{"compound": "CeO2", "space_group": "I41/amd", "method": "GGA-PBEsol", "volume of the conventional unit cell (12 atoms) [Å³]": 214.3}
{"compound": "PtS2Br6", "space_group": "#2", "method": "r2SCAN+rVV10", "unit cell volume (9 atoms) [Å³]": 255.0}
{"compound": "Ta8Si3C", "space_group": "#164", "method": "r²SCAN", "cell volume V [Å³]": 200.0, "number of formula units Z": 1}
{"compound": "SrEu4Ag5", "space_group": "#123", "method": "HSE", "unit cell volume [Å³]": 299.5, "number of formula units Z": 1, "volume per atom [Å³]": 29.95}
{"compound": "stannous bromide (SnBr2)", "space_group": "#62", "method": "rev-vdW-DF2", "unit-cell volume [Å³]": 367.0, "number of formula units Z": 4}
{"compound": "Ba2SrAl2O6", "space_group": "#12", "method": "GGA-PBEsol", "unit cell volume (Z = 2) [Å³]": 365.0, "volume per atom [Å³]": 16.59}
{"compound": "rock-salt HfC", "space_group": "Fm-3m", "method": "BLYP", "cell volume V (Z = 4) [Å³]": 103.8}
{"compound": "CdZn3Se2Te2", "space_group": "#6", "method": "SOGGA", "unit cell volume (8 atoms) [Å³]": 210.0, "volume per atom [Å³]": 26.26}
{"compound": "Tl8Bi2O7", "space_group": "#3", "method": "r²SCAN", "cell volume V (17 atoms) [Å³]": 393.0, "volume per atom [Å³]": 23.12}
{"compound": "BaCu2O2", "space_group": "#141", "method": "r²SCAN", "unit cell volume [Å³]": 329.7, "number of atoms in the cell": 20, "volume per atom [Å³]": 16.49}
{"compound": "HfTa3C4", "space_group": "#221", "method": "r²SCAN", "cell volume V (Z = 1) [Å³]": 91.12, "volume per atom [Å³]": 11.39}
{"compound": "ZrPtZn2", "space_group": "Cmcm", "method": "GGA-PBEsol", "unit cell volume (Z = 4) [Å³]": 257.6}
{"compound": "Cd2HgSe3", "space_group": "#44", "method": "r²SCAN", "cell volume V [Å³]": 348.9, "number of formula units Z": 2}
{"compound": "Sr3ZnTaNbO9", "space_group": "#156", "method": "HSE", "unit cell volume [Å³]": 194.3, "number of formula units Z": 1}
{"compound": "ReAl", "space_group": "#129", "method": "r2SCAN+rVV10", "volume of the unit cell (Z = 2) [Å³]": 56.08}
{"compound": "Na2Hg2Se3", "space_group": "#15", "method": "r²SCAN", "cell volume [Å³]": 1516, "number of formula units Z": 8, "volume per atom [Å³]": 27.07}